{"formula": "tetragonal Ta2W", "sg": "I4/mmm", "xc": "PBEsol with the coupling to phonons", "Sommerfeld constant γ [mJ/(mol K²)]": 10.08}